Computed values

Experiment gives BP (F-43m) a linear thermal expansion coefficient of 3.6 10⁻⁶/K (300 K) and a heat capacity of 29.6 J/(mol K) (300 K). Experiment gives BP (zincblende, F-43m) a standard entropy of 26.8 J/(mol K) (298.15 K). When wurtzite boron phosphide (BP) is calculated with DFT (PBEsol), the mean linear thermal expansion coefficient at 300 K is 2.628 10⁻⁶/K, the mean Grüneisen parameter at 300 K is 0.634, the heat capacity at constant pressure at 300 K is 29.42 J/(mol K) and the entropy at 298.15 K is 20.22 J/(mol K). We ran PET-OMAD-S (machine-learned potential) on TiCoSi (space group Pnma) and found that its lowest optical phonon at the zone centre (negative if imaginary) is 126.7 cm⁻¹, its mean linear thermal expansion coefficient at 300 K is 7.924 10⁻⁶/K, its mean Grüneisen parameter at 300 K is 1.493, its heat capacity at constant pressure at 300 K is 65.16 J/(mol K) and its entropy at 298.15 K is 67.65 J/(mol K). We ran PBEsol+DMFT on Sr2Fe2Bi2N (space group C2/m) (remark: not the ground state) and found that its electronic heat capacity coefficient γ is 38.822 mJ/(mol K²). We ran r2SCAN meta-GGA on Cu₂Au₈Ga (space group C2/m) and found that its energy above hull is 32 meV/atom, its cohesive energy is 3.49 eV/atom, its states at Fermi level is 0.27 per eV per atom, its unenhanced Sommerfeld coefficient is 6.9 mJ/(mol K²), its density is 16.35 g/cm³ and its formation energy with spin-orbit coupling is -0.041 eV/atom. We ran r2SCAN meta-GGA on La₃BC₃ (space group Cmcm) and found that its energy above hull is 37 meV/atom, its cohesive energy is 6.19 eV/atom, its states at Fermi level is 0.04 per eV per atom, its unenhanced Sommerfeld coefficient is 0.70 mJ/(mol K²) and its density is 5.96 g/cm³. When a (110) film of TiCoNiCu (about 8 Å thick) is calculated with PBEsol+DMFT, the electronic heat capacity coefficient γ is 14.856 mJ/(mol K²). When Al3TiN4 (space group Pm-3m) is calculated with r2SCAN meta-GGA, the energy above hull is 293 meV/atom, the cohesive energy is 5.74 eV/atom, the states at Fermi level is 0.17 per eV per atom, the unenhanced Sommerfeld coefficient is 3.12 mJ/(mol K²) and the density is 4.42 g/cm³. When Zr₃Ta₂C₅ (space group R3̄m) is calculated with r2SCAN meta-GGA, the energy above hull is 6 meV/atom, the cohesive energy is 8.02 eV/atom, the states at Fermi level is 0.24 per eV per atom, the unenhanced Sommerfeld coefficient is 5.8 mJ/(mol K²), the density is 9.47 g/cm³ and the formation energy with spin-orbit coupling is -0.914 eV/atom. We ran r2SCAN+rVV10 on Cs₃SbSe₃ (space group P2₁3) and found that its vibrational entropy (50 K) is 100.1 J/(mol K), its vibrational entropy (100 K) is 191.8 J/(mol K), its vibrational entropy (200 K) is 302.4 J/(mol K), its vibrational entropy (298 K) is 370.3 J/(mol K), its vibrational entropy (600 K) is 490.7 J/(mol K) and its vibrational entropy (1000 K) is 579.6 J/(mol K). When Zr2TiNi3PdAs4 (space group Pm) is calculated with r2SCAN meta-GGA, the energy above hull is 43 meV/atom, the cohesive energy is 4.96 eV/atom, the states at Fermi level is 0.18 per eV per atom, the unenhanced Sommerfeld coefficient is 4.6 mJ/(mol K²) and the density is 7.58 g/cm³. When Ba₃Pt₈Ag (space group R3m) is calculated with r2SCAN meta-GGA, the energy above hull is 26 meV/atom, the cohesive energy is 5.20 eV/atom, the states at Fermi level is 0.62 per eV per atom, the unenhanced Sommerfeld coefficient is 17.5 mJ/(mol K²), the density is 14.21 g/cm³ and the formation energy with spin-orbit coupling is -0.625 eV/atom. We ran r2SCAN meta-GGA on Au₈Al₃ in which palladium replaces 16 of 32 gold atoms and found that its volume change on forming from the elements is -3.14 %, its heat of formation is -0.5322 eV/atom and its energy above competing phases is 0.0359 eV/atom. When TiFePd₄ (space group Cmmm) is calculated with r2SCAN meta-GGA, the energy above hull is 73 meV/atom, the cohesive energy is 4.70 eV/atom, the states at Fermi level is 0.56 per eV per atom, the unenhanced Sommerfeld coefficient is 7.98 mJ/(mol K²) and the density is 10.06 g/cm³. We ran PBEsol+DMFT on titanium digermanide (TiGe₂) (space group I4/mmm) and found that its electronic heat capacity coefficient γ is 7.452 mJ/(mol K²). When Zr₅TaN₆ (space group C2/m) is calculated with r2SCAN meta-GGA, the energy above hull is 72 meV/atom, the cohesive energy is 7.21 eV/atom, the states at Fermi level is 0.35 per eV per atom, the unenhanced Sommerfeld coefficient is 10.0 mJ/(mol K²), the density is 8.47 g/cm³ and the formation energy with spin-orbit coupling is -1.780 eV/atom. When Sc2MoAl3 (space group R-3m) is calculated with PBEsol+DMFT, the electronic heat capacity coefficient γ is 13.194 mJ/(mol K²). We ran PBEsol+DMFT on RuPt (space group Pm-3m) and found that its electronic heat capacity coefficient γ is 8.602 mJ/(mol K²). We ran r2SCAN meta-GGA on Ce₂AlGe₆ (space group C2/m) and found that its energy above hull is 0.0 meV/atom, its cohesive energy is 4.36 eV/atom, its states at Fermi level is 0.38 per eV per atom, its unenhanced Sommerfeld coefficient is 8.10 mJ/(mol K²) and its density is 6.41 g/cm³. We ran r2SCAN meta-GGA on HfZr₂CoRh₂Al₃ (space group Amm2) and found that its energy above hull is 31 meV/atom, its cohesive energy is 5.67 eV/atom, its states at Fermi level is 0.51 per eV per atom, its unenhanced Sommerfeld coefficient is 10.80 mJ/(mol K²), its density is 7.89 g/cm³ and its formation energy with spin-orbit coupling is -0.769 eV/atom. We ran PBEsol+DMFT on MnPd4Al5 (space group P4/mmm) and found that its electronic heat capacity coefficient γ is 24.73 mJ/(mol K²). When YPd₅As₂ (space group Immm) is calculated with r2SCAN meta-GGA, the energy above hull is 64 meV/atom, the cohesive energy is 4.45 eV/atom, the states at Fermi level is 0.54 per eV per atom, the unenhanced Sommerfeld coefficient is 10.16 mJ/(mol K²) and the density is 9.26 g/cm³. When VFeSi (space group Pnma) is calculated with r2SCAN meta-GGA, the energy above hull is 18 meV/atom, the cohesive energy is 5.09 eV/atom, the states at Fermi level is 0.52 per eV per atom, the unenhanced Sommerfeld coefficient is 3.66 mJ/(mol K²) and the density is 6.03 g/cm³. We ran r2SCAN meta-GGA on ordered Mg₀.₅Zn₀.₅RhGa (space group P3̄m1) and found that its energy above hull is 101 meV/atom, its cohesive energy is 3.79 eV/atom, its states at Fermi level is 0.35 per eV per atom, its unenhanced Sommerfeld coefficient is 2.46 mJ/(mol K²) and its density is 8.38 g/cm³. When Cu2MnSn3S8 (space group R-3m) is calculated with r2SCAN meta-GGA, the energy above hull is 0.0 meV/atom, the cohesive energy is 3.74 eV/atom, the states at Fermi level is 0.009 per eV per atom, the unenhanced Sommerfeld coefficient is 0.3 mJ/(mol K²), the density is 4.65 g/cm³ and the formation energy with spin-orbit coupling is -0.567 eV/atom. When YbGa₂ (space group P6₃/mmc) is calculated with r2SCAN meta-GGA, the isochoric heat capacity (50 K) is 30.9 J/(mol K), the isochoric heat capacity (100 K) is 56.1 J/(mol K), the isochoric heat capacity (200 K) is 69.3 J/(mol K), the isochoric heat capacity (298 K) is 72.3 J/(mol K), the isochoric heat capacity (600 K) is 74.1 J/(mol K) and the isochoric heat capacity (1000 K) is 74.7 J/(mol K). When ScNiBC (space group P4/nmm) is calculated with r2SCAN, quasi-harmonic to first order, at constant pressure, with the electrons' part, if any, the heat capacity at constant pressure at 300 K by r2SCAN is 75.2 J/(mol K). We ran r2SCAN meta-GGA on TiNbPd₂ (space group Pmmm) and found that its energy above hull is 80 meV/atom, its cohesive energy is 5.24 eV/atom, its states at Fermi level is 0.72 per eV per atom, its unenhanced Sommerfeld coefficient is 6.80 mJ/(mol K²) and its density is 9.32 g/cm³. We ran r2SCAN meta-GGA on scandium(III) selenide (Sc₂Se₃) (space group C2/c) and found that its isochoric heat capacity (50 K) is 37.0 J/(mol K), its isochoric heat capacity (100 K) is 81.0 J/(mol K), its isochoric heat capacity (200 K) is 110.0 J/(mol K), its isochoric heat capacity (298 K) is 118.0 J/(mol K), its isochoric heat capacity (600 K) is 123.0 J/(mol K) and its isochoric heat capacity (1000 K) is 124.0 J/(mol K). We ran r2SCAN meta-GGA on TlNiIO₆ (space group P312) and found that its energy above hull is 0.0 meV/atom, its cohesive energy is 3.44 eV/atom, its states at Fermi level is 0.07 per eV per atom, its unenhanced Sommerfeld coefficient is 1.44 mJ/(mol K²), its density is 7.41 g/cm³ and its formation energy with spin-orbit coupling is -0.638 eV/atom. When ScZrAu2 (space group Pm) is calculated with r2SCAN meta-GGA, the energy above hull is 12 meV/atom, the cohesive energy is 4.86 eV/atom, the states at Fermi level is 0.64 per eV per atom, the unenhanced Sommerfeld coefficient is 6.00 mJ/(mol K²), the density is 10.9 g/cm³ and the formation energy with spin-orbit coupling is -0.768 eV/atom. We ran r2SCAN meta-GGA on Ca₂BiSnO₆ (space group R3) and found that its energy above hull is 72 meV/atom, its cohesive energy is 4.86 eV/atom, its states at Fermi level is 0.25 per eV per atom, its unenhanced Sommerfeld coefficient is 5.9 mJ/(mol K²), its density is 6.03 g/cm³ and its formation energy with spin-orbit coupling is -2.135 eV/atom. When amorphous HfMgZrSiOxNy (Hf:Mg:Zr:Si = 62:17:15:6, O:N = 89:11) is calculated with r2SCAN+rVV10 (remark: a learned potential made the glass), the vibrational entropy at 300 K is 2.35 k_B per atom and the zero-point energy is 70.2 meV/atom.